Compound & Space group & Functional & Result \\
\hline
Np1 Pb1 S4 Tl2 & P2/m & r2SCAN+rVV10 & conventional cell volume 217.4 Å³; number of formula units Z 1 \\
Pb1 Sn2 & P2 & PBEsol & unit-cell volume 340.3 Å³; number of atoms in the cell 12 \\
Pb2CoPuO6 & C2/m & r2SCAN+U & volume of the conventional unit cell 280.2 Å³; number of formula units Z 2 \\
Rb2PdCuF6 & Fm-3m & PBEsol & unit-cell volume (40 atoms) 574.0 Å³; volume per atom 14.35 Å³ \\
Hf1 N3 Sc2 & P-3m1 & r2SCAN & volume of the unit cell 68.52 Å³; number of atoms in the cell 6 \\
wurtzite InP & - & HSE06 & volume of the conventional unit cell 102.8 Å³; number of atoms in the cell 4 \\
alpha-MnAs & P63/mmc & LAK & unit cell volume (4 atoms) 74.92 Å³; volume per atom 18.73 Å³ \\
As4 B1 Ga1 In2 & I-4 & PBEsol & unit cell volume 357.7 Å³; number of formula units Z 2 \\
Pt8 Zr1 & I4/mmm & GFN1-xTB (tight binding) & unit-cell volume 323.7 Å³; number of atoms in the cell 18 \\
spinel CuGa2O4 & Fd-3m & r2SCAN & unit cell volume 576.2 Å³; number of formula units Z 8 \\
Pb2SO4F2 & C2/c & r2SCAN & unit-cell volume 522.0 Å³; number of atoms in the cell 36; volume per atom 14.50 Å³ \\
Au1 Bi1 In1 Pd5 & Immm & r2SCAN & conventional cell volume (16 atoms) 272.7 Å³; volume per atom 17.05 Å³ \\
Ge3 Se4 Sn1 & Cm & vdW-DF-cx & cell volume V 392.3 Å³; number of formula units Z 2 \\
K2Ag2TiS4 & C222 & r2SCAN+rVV10 & unit cell volume (18 atoms) 442.6 Å³; volume per atom 24.59 Å³ \\
B5 In1 N6 & P31m & PET-MAD-S 1.6 (machine-learned potential) & conventional cell volume 85.36 Å³; number of atoms in the cell 12 \\
Fe2 Gd1 & Fd-3m & PBEsol & unit cell volume 360.5 Å³; number of formula units Z 8 \\
In6P3AsSb2 & P3m1 & LDA & unit cell volume (12 atoms) 338.0 Å³ \\
Au3 Ti1 & Pmmn & r2SCAN & unit cell volume 135.5 Å³; number of atoms in the cell 8 \\
L12 LaPd3 & Pm-3m & PBE & unit cell volume (4 atoms) 75.72 Å³ \\
brookite TiO2 & Pbca & Buckingham (force field) & volume of the unit cell 253.6 Å³; number of formula units Z 8 \\
CsAsF4 & C2 & HSE06 & conventional cell volume (12 atoms) 269.7 Å³ \\
Bi1 Rb2 Te4 Y1 & P2/m & PBEsol & unit cell volume 295.6 Å³; number of atoms in the cell 8 \\
ordered Ga0.5In0.5As0.75Sb0.25 & Pmm2 & PET-OMAD-S (machine-learned potential) & cell volume (8 atoms) 214.6 Å³ \\
N1 Ni3 Pt1 & Pm-3m & r2SCAN & unit cell volume (5 atoms) 53.34 Å³ \\